In2AlAs3 (I-4m2), (116) surface, ending in In2AlAs3 over In2AlAs3
functional: r2SCAN+rVV10
perpendicular relaxation of the outermost indium atoms away from the slab's central plane: -0.43 Å
perpendicular relaxation of the outermost aluminum atoms away from the slab's central plane: -0.55 Å

manganese iron germanide MnFe₂Ge₂ (Pmma)
functional: r2SCAN
bulk modulus B: 111 GPa